DFT results

[r2SCAN] Co7CuMoTa3 (P3m1) (remark: another spin order may be lower): total spin moment = 10.34 μB per formula unit
[r2SCAN] AgHg3La2 (P6/mmm): total spin moment per formula unit = 0.20 μB
[r2SCAN] O8Sr2Zr3 (C2/m): magnetic moment = 0.00 μB/formula unit
[RPBE] B2 LuIr (Pm-3m): magnetic moment = 0.00 μB per formula unit
[TM] AsMn2Rh3 (P-3m1): net magnetic moment = 9.88 μB per formula unit
[rev-vdW-DF2] B2SSe (Cm): total magnetic moment = 0.00 μB per formula unit
[rev-vdW-DF2] ferberite (ferrous tungstate) (P2/c) (remark: in its own antiferromagnetic order): magnetic moment = 0.00 μB per formula unit
[r2SCAN+rVV10] F2I2Pb2Xe (I4/mmm): net moment per formula unit = 0.00 μB
[LDA (VWN)] Co2Fe3Pd (P4/mmm) (remark: another spin order may be lower): magnetic moment per formula unit = 11.99 μB
[r2SCAN] LiTlGe7 (P-43m): net moment per formula unit = 0.00 μB
[r2SCAN] Ag2K2PdTe3 (P-4m2): net magnetic moment per formula unit = 0.00 μB
[r2SCAN] NpSbTe (P4/nmm) (remark: other calculations of this phase find no net moment): net magnetic moment = 3.85 μB per formula unit
[r2SCAN+rVV10] AgCl3Pb (R3c): magnetic moment = 0.00 μB per formula unit
[PBE] BiLaRh (F-43m): total magnetic moment = 0.00 μB per formula unit
[PBEsol] Cu2DySi2 (I4/mmm) (remark: other calculations of this phase find no net moment): total spin moment = 4.69 μB per formula unit
[r2SCAN] LiSbSn (P4/nmm): net magnetic moment = 0.00 μB/formula unit
[r2SCAN] CrPt5 (P4/mmm) (remark: another spin order may be lower): total magnetic moment = 2.35 μB per formula unit
[PW91] NiCoIn (P63/mmc) (remark: another spin order may be lower): magnetic moment = 0.97 μB per formula unit
[PBEsol] CuHPd (P4/mmm): net magnetic moment = 0.00 μB/formula unit
[r2SCAN+rVV10] InNO8Zn4 (P2_1): total magnetic moment per formula unit = 0.00 μB
[r2SCAN+rVV10] Bi2S2Se (R3m): magnetic moment per formula unit = 0.00 μB
[PBEsol+D3(BJ)-ATM] PuGa (I4/mmm) (remark: doubtful: it relaxed to a cell whose proportions differ from the given one's by over 8%; another spin order may be lower): magnetic moment = 5.05 μB/formula unit
[r2SCAN+rVV10] Mg2P3Sr2 (C2/m): total magnetic moment per formula unit = 0.00 μB
[r2SCAN+U] B2Fe2Mg3NiO10 (Pbam) (remark: the magnetic order is undecided): magnetic moment = 2.00 μB per formula unit
[r2SCAN+U] Rb2NaMoF6 (Fm-3m): net moment per formula unit = 3.0 μB
[r2SCAN+U] NaO8V4 (Cm): magnetic moment per formula unit = 5.00 μB
[r2SCAN] Mn2NiSb3Ti3 (Imm2): magnetic moment = 2.92 μB per formula unit
[HSE06] PbFCl-type FNdSe (remark: other calculations of this phase find no net moment): magnetic moment = 3.0 μB per formula unit
[PBEsol] Co2Fe3Ni (P-3m1): magnetic moment = 12.52 μB per formula unit
[r2SCAN] Na3O6PdZn2 (C2/m): magnetic moment = 1.00 μB/formula unit
[r2SCAN+rVV10] MoO2Cl2·H2O (Pmn2_1): magnetic moment = 0.00 μB/formula unit
[r2SCAN+rVV10] Br6LaNa3 (R3): total spin moment = 0.00 μB per formula unit